Computed values

We ran HSE06 hybrid DFT on a substitutional Ni impurity at the Al site (NiAl) in Al₃NO₃ glass (mean over sites) (remark: this method failed its lab check in oxides; a learned potential made the glass; often metastable) and found that its (−/2−) defect level above the top of the valence band is 4.49 eV and its (−/2−) defect level below the bottom of the conduction band is 0.08 eV. When O on N's site in Ba(N3)2 (P21/m) (site 2e at 0.78 0.25 0.58) is calculated with r2SCAN with HSE06 band edges (remark: further charges may be stable), the (+/0) defect level above the top of the valence band is 1.94 eV, the (+/0) defect level below the bottom of the conduction band is 3.15 eV, the (0/−) defect level above the top of the valence band is 2.77 eV and the (0/−) defect level below the bottom of the conduction band is 2.32 eV. We ran HSE06 hybrid DFT on interstitial H in RbMgAsI6 (P312) and found that its (+/−) defect level above the top of the valence band is 1.36 eV and its (+/−) defect level below the bottom of the conduction band is 1.86 eV. We ran HSE06 hybrid DFT on a substitutional Al impurity at the Mg site (AlMg) in BeMgO₂ (Pna2₁, no. 33) and found that its (+/0) defect level above the top of the valence band is 6.43 eV and its (+/0) defect level below the bottom of the conduction band is 0.12 eV. When a substitutional Mg impurity at the Al site (MgAl) in AlCuTeS (Cc, no. 9) is calculated with r2SCAN with HSE06 band edges, the (0/−) defect level above the top of the valence band is 0.07 eV and the (0/−) defect level below the bottom of the conduction band is 2.41 eV. When the S–W complex (SO–WHf) in monoclinic HfO₂ (P2₁/c, no. 14) is calculated with HSE06 hybrid DFT (remark: a level of S_O–W_Hf may be missing), the (0/−) defect level above the top of the valence band is 4.48 eV and the (0/−) defect level below the bottom of the conduction band is 1.20 eV. When a substitutional N impurity at the S site (NS) in CuLaTeS (P2₁/c, no. 14) is calculated with r2SCAN with HSE06 band edges, the (0/−) defect level above the top of the valence band is 0.01 eV and the (0/−) defect level below the bottom of the conduction band is 1.05 eV. When a substitutional S impurity at the N site (SN) in NaPO₃NH₃ (P6₃, no. 173) is calculated with r2SCAN with HSE06 band edges, the (+/−) defect level above the top of the valence band is 4.13 eV and the (+/−) defect level below the bottom of the conduction band is 2.93 eV.